{"formula": "beta-FeB", "sg": "Pnma", "xc": "r2SCAN meta-GGA", "worst-axis ρ0λ [×10⁻¹⁶ Ω m²]": 24.3}
{"formula": "wurtzite ZnO", "sg": "P63mc", "case": "N on O's site next to a vacancy of Zn", "xc": "HSE06 hybrid DFT", "remark": "N_O–v_Zn can rearrange into a lower defect", "E(1+/2-) - E_VBM [eV]": 1.83, "E_CBM - E(1+/2-) [eV]": 0.70}
{"formula": "Cs₂IrBr₆", "sg": "Fm3̄m", "xc": "r2SCAN+rVV10", "dNN(Ir–Br) [angstrom]": 2.49, "dNN(Cs–Br) [angstrom]": 3.73}
{"formula": "CrCo₂Sn", "sg": "Fm3̄m", "xc": "DFT (PBEsol)", "Debye temperature ΘD from the average sound velocity [K]": 422.2}
{"formula": "MgSiAsP", "sg": "Cc", "xc": "r2SCAN+rVV10", "average volume per atom [Å^3/atom]": 21.9}
{"formula": "La4Bi3As", "sg": "Cmmm", "xc": "r2SCAN+rVV10", "average volume per atom [Å^3/atom]": 34.6}
{"formula": "La₈Mg₂Al", "sg": "C2/m", "xc": "r2SCAN meta-GGA", "remark": "metallic, and in good metals electrons carry most of the heat", "Pugh ratio (K/G)": 2.13, "longitudinal sound velocity [km s⁻¹]": 3.12, "shear wave velocity [km s⁻¹]": 1.68, "vm [km s⁻¹]": 1.87, "θD [K]": 173, "κ_min [W/m-K]": 0.35}
{"formula": "CsReCl₆", "sg": "C2/c", "xc": "r2SCAN+rVV10", "ωp [eV]": 0.80, "√⟨v_F²⟩ [×10⁵ m/s]": 1.04, "ρλ [×10⁻¹⁶ Ω m²]": 85.4, "ħω_p,min [eV]": 0.39, "ωp,max [eV]": 0.97, "product of resistivity and electron mean free path along the most favourable axis [×10⁻¹⁶ Ω m²]": 56.5}
{"formula": "Fe3Al3Si2", "sg": "P-1", "case": "(10-1) surface, ending in FeSi over Al", "xc": "r2SCAN meta-GGA", "surface formation energy [J/m2]": 1.53}
{"formula": "Fe₃Ni₁₂Ge", "sg": "P4/mmm", "xc": "r2SCAN meta-GGA", "C11 [GPa]": 300, "C12 [GPa]": 168, "C13 [GPa]": 167, "C33 [GPa]": 296, "C44 [GPa]": 138, "C66 [GPa]": 140}
{"formula": "Tl₃Bi₂InTe₆", "sg": "C2/m", "xc": "r2SCAN+rVV10", "In quadrupolar coupling magnitude [MHz]": 19.4, "position of the highest-frequency peak in the indium NQR spectrum [MHz]": 3.20}
{"formula": "MgCd4Te5", "sg": "I-4m2", "case": "Cd on Te's site, site 2c at 0 0.5 0.25", "xc": "r2SCAN+rVV10 with HSE06 band edges", "remark": "further charges may be stable", "number of singly occupied orbitals in the +2 charge state": 0.00, "number of singly occupied orbitals in the 0 charge state": 0.00, "number of singly occupied orbitals in the -1 charge state": 1}
{"formula": "Bi3AsS6", "sg": "P21/m", "case": "(001) surface, ending in S over Bi and S, from the bulk band edges", "xc": "HSE06 hybrid DFT", "surface electron affinity (EA) [eV]": 4.66}
{"formula": "Ta₂Mo₂O₁₁", "sg": "R3̄m", "xc": "r2SCAN+rVV10 and r2SCAN", "strongest infrared line wavenumber [cm-1]": 631, "highest infrared intensity among the vibrational modes [km/mol]": 9480, "total integrated IR intensity [km/mol]": 27253, "highest longitudinal-optic (LO) polar mode frequency [cm-1]": 1061}
{"formula": "stannite Cu₂ZnSnS₄", "case": "interstitial silicon atom", "xc": "r2SCAN, against HSE06's band edges", "donor level below the CBM [eV]": 0.71, "min(ET − EV, EC − ET) for the deepest defect level [eV]": 0.44}
{"formula": "GdCuO₂", "sg": "P6₃/mmc", "xc": "TASK", "magnetic moment per atom [μB/atom]": 1.75}